| crystal | space group | method | remark | result |
|---|---|---|---|---|
| Be₃TlNiF₉ | P6̄c2 | r2SCAN | another spin order may be lower | total magnetic moment per formula unit 2.00 μB |
| ZnPt3O6 | Cmmm | r2SCAN+rVV10 | - | magnetic moment per formula unit 0.00 μB |